Q: What does r2SCAN+U give for CoThBr6 (#148)?
A: The volume of the unit cell (hexagonal axes, 24 atoms) is 757.2 Å³.

Task: estimate the DFT-r2SCAN result for iron diarsenide (FeAs2) (#58).
Answer: conventional cell volume (6 atoms) 90.00 Å³

Q: What does DFT-r2SCAN give for Rb2SrS4 (#122)?
A: The cell volume V (Z = 4) is 881.7 Å³.

Task: estimate the PET-OMat-S (machine-learned potential) result for MgPb2SSe2 (#36).
Answer: cell volume 679.1 Å³ and number of atoms in the cell 24

Q: What does HISS give for Rh2CoAl3 (#123)?
A: The volume of the conventional unit cell (Z = 1) is 75.80 Å³.

Task: estimate the MACE-MPA-0 (machine-learned potential) result for InGaPSb (#160).
Answer: volume of the unit cell (hexagonal axes) 343.9 Å³ and number of formula units Z 3

Task: estimate the WC result for CaScTaAu2 (#119).
Answer: unit-cell volume (10 atoms) 224.7 Å³

Task: estimate the SevenNet-l3i5 (machine-learned potential) result for MgAl2SnO6 (#146).
Answer: unit cell volume (hexagonal axes, 30 atoms) 301.8 Å³

Task: estimate the DFT-PBEsol result for PdAuSn6 (#148).
Answer: volume of the conventional unit cell (hexagonal axes) 582.4 Å³, number of atoms in the cell 24 and volume per atom 24.27 Å³

Q: What does MACE-MPA-0+D3(BJ) (machine-learned potential) give for Mg2CdI6 (#12)?
A: The cell volume V is 620.3 Å³, the number of atoms in the cell is 18 and the volume per atom is 34.46 Å³.

Task: estimate the r2SCAN+D3(BJ)-ATM result for Ba2Cu2Cd2Te5 (#12).
Answer: unit cell volume (Z = 2) 684.0 Å³ and volume per atom 31.09 Å³

Q: What does r2SCAN+rVV10 give for ScMnInBi3 (#129)?
A: The volume of the unit cell is 335.0 Å³, the number of formula units Z is 2 and the volume per atom is 27.92 Å³.

Q: What does DFT-r2SCAN give for Pt2HfAl (P63/mmc)?
A: The volume of the unit cell is 140.7 Å³, the number of formula units Z is 2 and the volume per atom is 17.59 Å³.

Task: estimate the DFT-PBEsol result for NaTlCdTe2 (#12).
Answer: unit cell volume 643.4 Å³, number of atoms in the cell 20 and volume per atom 32.17 Å³

Q: What does AM05 give for KLi6BiO6 (R-3m)?
A: The unit-cell volume (hexagonal axes, Z = 3) is 462.8 Å³.

Task: estimate the PET-OMAD-S+D3(BJ) (machine-learned potential) result for GeBiSe3 (#148).
Answer: conventional cell volume (hexagonal axes, 30 atoms) 749.9 Å³ and volume per atom 25.00 Å³